compound & space group & system & method & result \\
\hline
Ge3 Mg2 O8 & C2/m & - & harmonic phonons in HSE06 (as a correction to r²SCAN's) & root-mean-square displacement of O along one axis at 298 K by HSE06 0.068 Å; mean frequency of O's phonons by HSE06 512 cm⁻¹ \\
Ge1 Ru2 Zr1 & Fm$\bar{3}$m & - & r²SCAN shifted to the HSE06 gap & direct absorption at 589 nm 35 per μm; efficiency of an ideal solar cell 0.5 μm thick by direct absorption 20.3 % \\
As1 Au1 O6 Te1 & P$\bar{3}$1c & - & DFT (r2SCAN) & interband ε2 (3 eV) 0.68; interband ε2 (5 eV) 1.5 \\
B2 Fe1 Nb1 & Pnma & - & DFT (r2SCAN) & plasma frequency 2.35 eV; rms Fermi velocity 3.18 ×10⁵ m/s; resistivity times mean free path 30.0 ×10⁻¹⁶ Ω m²; lowest plasma frequency 2.23 eV; highest plasma frequency 2.50 eV; resistivity times mean free path along best axis 27.3 ×10⁻¹⁶ Ω m² \\
interface between ScCu$_2$Ga and SiGe (001) & - & - & DFT (r2SCAN) & interface energy 0.46 J/m² \\
As6 Co7 Mg4 & Im$\bar{3}$m & - & DFT (r2SCAN) & quadrupole coupling size (As) 10.5 MHz; highest NQR line (As) 5.87 MHz \\
Ga2 Se2 Te1 & R$\bar{3}$m & biaxially strained by +1% in the (0001) plane & rVV10 & lowest optical phonon at the zone centre (negative if imaginary) -53.07 cm⁻¹ \\
Cd1 Ni2 O4 & I4$_1$/amd & - & r²SCAN+U & net magnetic moment 0.3 μB/atom \\